First-principles data

compound  symmetry  theory  remark  result
SrMnNiGe2  I-4m2  HSE12s  -  magnetic moment 3.82 μB per formula unit
CoCu15  P-6m2  LDA  doubtful  magnetic moment 0.00 μB/formula unit
Li2ZnGeS4  I-4  HSE06  -  magnetic moment 0.00 μB/formula unit
MnFeNiGa  F-43m  HISS  -  magnetic moment 6.22 μB/formula unit
TeSe2  P-3m1  r²SCAN+rVV10  -  net moment per formula unit 0.00 μB
SnTe  Pnma  r²SCAN+rVV10  -  magnetic moment 0.00 μB per formula unit
Sb2TeI  R-3m  r²SCAN+rVV10  -  magnetic moment 0.00 μB per formula unit
BaNiTe2O8  R-3  PBEsol+SOC  another spin order may be lower  magnetic moment per formula unit 2.00 μB
SrEuCa12  R-3  r2SCAN  another spin order may be lower  total spin moment 8.05 μB per formula unit
Cu3InS4  I-42m  r2SCAN  -  net moment 0.00 μB per formula unit
Zn2GeVAs4  I-42m  mBEEF  not the ground state  magnetic moment 1.00 μB per formula unit
ZrSe2  R-3m  r²SCAN+rVV10  -  total magnetic moment per formula unit 0.00 μB
Na5GaGe2  P21/m  r2SCAN  -  total spin moment per formula unit 0.00 μB
Pt5Si2  Immm  r2SCAN  -  net moment 0.00 μB/formula unit
PbI4  I4/mmm  rev-vdW-DF2  -  net magnetic moment per formula unit 0.00 μB
GaSCl  Pca21  r²SCAN+rVV10  -  net moment per formula unit 0.00 μB
KSiC11NF6  Pm  r²SCAN+rVV10  -  net magnetic moment per formula unit 0.00 μB
BaTaO2N  Pmma  PBE  -  net magnetic moment per formula unit 0.00 μB
NaI  Fm-3m  r²SCAN+rVV10  -  total spin moment 0.00 μB per formula unit
TlBe2VF8  R-3  r²SCAN+U  -  magnetic moment 2.00 μB/formula unit
Ba4ZrNb9O18  I4/mmm  r2SCAN  -  net magnetic moment per formula unit 0.00 μB
Ag2CdSnSeS3  Cm  r²SCAN+rVV10  -  net magnetic moment per formula unit 0.00 μB
Cs2I5Br  R3m  r²SCAN+rVV10  -  magnetic moment 0.00 μB/formula unit
SrPbS2  R-3m  vdW-DF-cx  -  net magnetic moment per formula unit 0.00 μB